{"formula": "cotunnite-type zirconia", "sg": "Pnma, #62", "xc": "rigid-ion Morse (force field)", "unit cell volume [Å³]": 124.7, "number of atoms in the cell": 12, "volume per atom [Å³]": 10.39}
{"formula": "rhombohedral MnCaC₂O₆", "sg": "R-3, #148", "xc": "PBEsol", "unit cell volume (hexagonal axes, 30 atoms) [Å³]": 333.3, "volume per atom [Å³]": 11.11}
{"formula": "rhombohedral HfTeH₂", "sg": "R3m, #160", "xc": "HSE06", "unit cell volume (hexagonal axes) [Å³]": 164.7, "number of formula units Z": 3}
{"formula": "tetragonal ordered AlP₀.₅As₀.₅", "sg": "P-4m2, #115", "xc": "r²SCAN", "unit cell volume [Å³]": 173.1, "number of atoms in the cell": 8}
{"formula": "tetragonal Cd₂OS", "sg": "I-42d, #122", "xc": "HSE06", "unit cell volume (16 atoms) [Å³]": 325.0, "volume per atom [Å³]": 20.31}
{"formula": "orthorhombic IrErGe₂", "sg": "Immm, #71", "xc": "r²SCAN", "unit cell volume [Å³]": 595.5, "number of atoms in the cell": 32}
{"formula": "CdCu₂ Laves phase", "sg": "P6₃/mmc, #194", "xc": "r²SCAN", "unit cell volume [Å³]": 171.2, "number of atoms in the cell": 12}
{"formula": "tetragonal CoRb₂CsO₄", "sg": "I-4m2, #119", "xc": "HSE06", "unit cell volume (Z = 2) [Å³]": 337.2}
{"formula": "collapsed tetragonal Ca122", "sg": "I4/mmm, #139", "xc": "PET-OMAD-S (machine-learned potential)", "unit cell volume [Å³]": 158.1, "number of atoms in the cell": 10}
{"formula": "KBe4As3", "sg": "P4/mmm", "xc": "HSE06", "unit cell volume (Z = 1) [Å³]": 138.9}
{"formula": "monoclinic C₆H₄BCl₃N₂Te", "sg": "C2/m, #12", "xc": "r2SCAN+D3(BJ)+SOC", "unit cell volume [Å³]": 997.5, "number of formula units Z": 4}
{"formula": "B31 nickel monosilicide", "xc": "PET-MAD-S 1.6 (machine-learned potential)", "unit cell volume [Å³]": 95.49, "number of formula units Z": 4, "volume per atom [Å³]": 11.94}
{"formula": "SiGe15", "sg": "P3m1", "xc": "PET-OMat-S (machine-learned potential)", "unit cell volume [Å³]": 378.8, "number of formula units Z": 1}
{"formula": "trigonal Zn₆HgPbS₈", "sg": "P3m1, #156", "xc": "PBEsol", "unit cell volume [Å³]": 341.4, "number of atoms in the cell": 16, "volume per atom [Å³]": 21.33}
{"formula": "monoclinic Ag₂Cs₃Ge₂Cl₉", "sg": "Cm, #8", "xc": "r²SCAN", "unit cell volume [Å³]": 972.8, "number of formula units Z": 2}
{"formula": "RbRh2Ge2", "sg": "I4/mmm", "xc": "r²SCAN", "unit cell volume [Å³]": 228.6, "number of formula units Z": 2}
{"formula": "Mg3Ga2O6", "sg": "R3m", "xc": "r2SCAN+D3(BJ)-ATM", "unit cell volume (hexagonal axes, Z = 3) [Å³]": 361.8, "volume per atom [Å³]": 10.96}
{"formula": "cubic PbHgCaSr", "sg": "F-43m, #216", "xc": "r²SCAN", "unit cell volume [Å³]": 494.2, "number of atoms in the cell": 16}
{"formula": "cubic PbEuLi₂", "sg": "Fm-3m, #225", "xc": "r2SCAN+rVV10", "unit cell volume [Å³]": 353.9, "number of atoms in the cell": 16, "volume per atom [Å³]": 22.12}
{"formula": "monoclinic KZn₄B₃O₉", "sg": "P2/c, #13", "xc": "optB86b-vdW", "unit cell volume (34 atoms) [Å³]": 429.8, "volume per atom [Å³]": 12.64}
{"formula": "tetragonal Al₇Cu", "sg": "P4/mmm, #123", "xc": "PBEsol", "unit cell volume (Z = 1) [Å³]": 123.4, "volume per atom [Å³]": 15.43}
{"formula": "trigonal NbTi₃S₈", "sg": "P-3m1, #164", "xc": "rev-vdW-DF2", "unit cell volume (Z = 1) [Å³]": 225.0}
{"formula": "monoclinic ordered InSbTe₂.₅S₀.₅", "sg": "Cm, #8", "xc": "LDA", "unit cell volume [Å³]": 590.2, "number of atoms in the cell": 20, "volume per atom [Å³]": 29.51}
{"formula": "orthorhombic Fe₂MoB₄", "sg": "Immm, #71", "xc": "r²SCAN", "unit cell volume [Å³]": 117.2, "number of formula units Z": 2}
{"formula": "face-centered cubic nickel", "xc": "PBEsol", "unit cell volume (4 atoms) [Å³]": 41.52, "volume per atom [Å³]": 10.38}
{"formula": "cubic lithium bismuthide", "sg": "Fm-3m, #225", "xc": "SevenNet-0 (machine-learned potential)", "unit cell volume [Å³]": 301.1, "number of formula units Z": 4}
{"formula": "monoclinic In₂CaSiO₆", "sg": "Cc, #9", "xc": "PBEsol", "unit cell volume (Z = 4) [Å³]": 519.9, "volume per atom [Å³]": 13.00}
{"formula": "Zr3Sn4Sb2", "sg": "C222", "xc": "r²SCAN", "unit cell volume [Å³]": 409.9, "number of atoms in the cell": 18}
{"formula": "rhombohedral IGZO", "sg": "R3m, #160", "xc": "LDA", "unit cell volume (hexagonal axes) [Å³]": 237.2, "number of formula units Z": 3}
{"formula": "stannite SnHgCu₂Se₄", "xc": "HSE06", "unit cell volume (Z = 2) [Å³]": 398.6}
{"formula": "tetragonal Rh₄TiMg₂Ge", "sg": "P4/mmm, #123", "xc": "r²SCAN", "unit cell volume [Å³]": 113.3, "number of formula units Z": 1, "volume per atom [Å³]": 14.16}
{"formula": "trigonal ordered MgS₀.₅Se₀.₅", "sg": "P3m1, #156", "xc": "PET-OMat-S (machine-learned potential)", "unit cell volume [Å³]": 199.8, "number of atoms in the cell": 8}